Simulation summary

1. monoclinic Mn₆Li₃O₁₃ (C2/m): r²SCAN (remark: another spin order may be lower) magnetic moment 19.01 μB per formula unit
2. rhombohedral Ca₃O₅H₄ (R3̄m): r2SCAN+rVV10 magnetic moment 0.00 μB per formula unit
3. triple perovskite barium cobalt niobate: r²SCAN (remark: other calculations of this phase find no net moment) total magnetic moment 3.0 μB/formula unit
4. orthorhombic GaLa₃Si₃ (Imm2): r²SCAN total spin moment per formula unit 0.98 μB
5. monoclinic TiAg₂K₂S₄ (C2): OFR2 net moment per formula unit 0.22 μB
6. orthorhombic VZr (Cmmm): LDA (remark: doubtful) total magnetic moment per formula unit 0.00 μB
7. orthorhombic Zn₃NiGd₂ (Pmm2): r²SCAN (remark: another spin order may be lower) total spin moment per formula unit 15.10 μB
8. trigonal Pt₂VSe₅Te (P3m1): rVV10 (remark: another spin order may be lower) total spin moment 1.32 μB/formula unit
9. tetragonal TiBaN₂ (P4/nmm): r2SCAN+rVV10 total spin moment 0.00 μB per formula unit
10. monoclinic V₄Ni₂O₉ (Cc): r2SCAN+rVV10 total spin moment per formula unit 2.00 μB
11. cubic LiNa₃Cl₄ (Pm3̄m): r²SCAN net magnetic moment 0.00 μB per formula unit
12. trigonal Os₆V₂C (P3̄m1): r²SCAN total magnetic moment per formula unit 0.00 μB
13. rhombohedral GaMnLa₂O₆ (R3̄): r2SCAN+rVV10 (remark: another spin order may be lower) magnetic moment 4.0 μB per formula unit
14. rhombohedral ScLiGe₂O₆ (R3): r²SCAN total spin moment per formula unit 0.00 μB
15. rhombohedral GaTiO₃ (R3c): LDA+SOC (remark: another spin order may be lower) net magnetic moment 1.00 μB per formula unit
16. Ag6ScF12 (R-3): r2SCAN+rVV10 (remark: the magnetic order is undecided) total magnetic moment 3.00 μB per formula unit